Computed values

| Crystal | Space group | Case | Method | Remark | Bulk modulus B [GPa] |
|---|---|---|---|---|---|
| AlInSe$_4$Zn | I-4 | - | PBEsol | - | 39 |
| AsIrLu | P-62m | - | r2SCAN | - | 166 |
| Al$_3$NP$_2$ | Imm2 | - | PBEsol | - | 110 |
| alpha-AlLiO$_2$ | R-3m | sheared by +3.38% between the [0001] and [1-100] axes | PBEsol | - | 147 |
| CuRu$_2$ | P-3m1 | - | PBEsol | - | 256 |
| antifluorite Li$_2$Se | Fm-3m | - | PBE | - | 34 |
| AsCo$_2$LiP | P4/mmm | - | r2SCAN | - | 108 |
| Al$_3$B$_6$Co$_8$ | Cmmm | - | r2SCAN | - | 233 |
| LiHF2 | R-3m | - | PBE | - | 47 |
| MnIrGe | Pnma | - | r2SCAN | - | 148 |
| BeSeTeZn | R3m | -1% biaxial strain parallel to (0001) | PBEsol | - | 67 |
| AgAlTi | I4mm | - | EAM (force field) | doubtful: it relaxed to a cell whose proportions differ from the given one's by over 8% | 85 |